At the r²SCAN level, BaAu5 intermetallic (P6/mmm, No. 191) shows a room-temperature resistivity of 27.8 micro-ohm cm.

According to r2SCAN+rVV10, ilmenite-type MgSnO3 (R-3) has a crystallographic density D_x of 5.67 g/cm³, an energy relative to competing phases of 5 meV/atom and an atomisation energy per atom of 5.14 eV per atom.

At the r²SCAN level, Lu (P63/mmc, No. 194) (P = 2 GPa) shows a room-temperature resistivity of 48.0 micro-ohm cm. Experiment gives Lu (hexagonal, P63/mmc) at ambient pressure a resistivity of 58.2 μΩ cm (290 to 300 K).

According to r2SCAN+rVV10, alpha-PbO (P4/nmm) has a theoretical band-gap energy of 1.49 eV. When it is measured, the band gap is 1.9 eV (litharge (α, tetragonal)).

At the r2SCAN+rVV10 level, KOs2O5F (I41md, No. 109) shows a magnetization M of 0.00 Bohr magnetons per atom.

At the G0W0 from r2SCAN level, NaCd(NO2)3 (R3) shows a smallest vertical quasi-particle gap at the G₀W₀ level with an r²SCAN reference of 5.76 eV and an energy difference between the lowest direct and fundamental quasiparticle gaps (G₀W₀, r²SCAN starting point) of 0.11 eV.

At the an optimally tuned hybrid (PBE-based, with a spin-orbit correction) level, the thallium lutetium scandium oxide TlLu3Sc4O12 (Pm, No. 6) shows a theoretical difference between the minimum direct gap and the fundamental gap with the optimally tuned hybrid functional of 0.00 eV.

At the r2SCAN, from the optical spectrum level, NbGeSb (P4/nmm) shows a plasma frequency of the conduction electrons of 2.23 eV.